Calculated properties

Q: What does r²SCAN give for crystalline Pd3Ir on amorphous Al2O3 with 4.5 O/nm² between them (remark: a learned potential made the glass)?
A: The work function of the parted electrode is 6.024 eV and the unrelaxed work of separation is 1.542 J/m².